Simulation summary

DFT (r2SCAN) predicts that Ca3Al2Ge3 (Pnma) has an enthalpy of formation of -0.63 eV/atom.